Measurements on unstrained ZnSe (F-43m) find a thermal conductivity of 18 W/(m K) (300 K, CVD material). Measurements on unstrained ZnSe (cubic, F-43m) find a thermal conductivity of 18 W/(m K) (single crystal). Within GGA-PBEsol, ZnSe (uniaxially strained by +1.5% along [111]) is found to have a lowest optical phonon at the zone centre (negative if imaginary) of 204.6 cm⁻¹, a mean lattice thermal conductivity at 300 K of 18.35 W/(m K), a lattice thermal conductivity across the c axis at 300 K of 18.01 W/(m K), a lattice thermal conductivity along the c axis at 300 K of 19.04 W/(m K) and a mean lattice thermal conductivity at 300 K with a single isotope of each element of 19.29 W/(m K).
Sn2Ge5Pb (#160) was studied in PET-MAD-S 1.6 (machine-learned potential), where its lowest optical phonon at the zone centre (negative if imaginary) equals 28.33 cm⁻¹.
Within PET-OMAD-S (machine-learned potential), Ca6PtAg (#38) (uniaxially strained by +0.75% along [010]) is found to have a lowest optical phonon at the zone centre (negative if imaginary) of 54.67 cm⁻¹.
Within SevenNet-l3i5 (machine-learned potential), CaMnF6 (#148) (uniaxially strained by -4.5% along [0001], zero transverse strain) is found to have a lowest optical phonon at the zone centre (negative if imaginary) of 49.04 cm⁻¹.
La2AsN (#123) was studied in HSE, where its lowest optical phonon at the zone centre (negative if imaginary) equals -220.2 cm⁻¹.
Within HSE, NiPt2Cu (#47) is found to have a lowest optical phonon at the zone centre (negative if imaginary) of -84.92 cm⁻¹.
Within r²SCAN, Ti6C (P-31m) is found to have a lowest optical phonon at the zone centre (negative if imaginary) of 138.8 cm⁻¹.
KHBr2 (#166) (in the unit cell of KHCl2) was studied in vdW-DF2, where its lowest optical phonon at the zone centre (negative if imaginary) equals 76.79 cm⁻¹.